tetragonal AuGaTe2 [I-42d, no. 122], same cell size and shape as AgGaTe2 / r²SCAN / minimum optical phonon frequency ω_min at the Γ point (imaginary modes negative): 18.82 1/cm
Zr5Pt [Cmmm] / r²SCAN / ωp: 3.61 eV / √⟨v_F²⟩: 3.54 ×10⁵ m/s / resistivity–mean free path product (ρλ): 14.8 ×10⁻¹⁶ Ω m² / smallest intraband plasma frequency: 2.79 eV / maximum plasma frequency: 4.14 eV / electrical resistivity times electron mean free path (ρ·λ) for transport along the best axis: 11.2 ×10⁻¹⁶ Ω m²
tetragonal Zr2CuAs4 [P-4m2, no. 115] / r²SCAN / real dielectric function ε1(633 nm): -0.22 / Im(ε) at 633 nm: 21
cubic TiMn4Sn [F-43m, no. 216] / r²SCAN / largest local spin moment inside an integration sphere: 2.82 Bohr magnetons / energy of the most stable non-altermagnetic spin configuration with respect to the most stable altermagnetic one: -85 meV per magnetic atom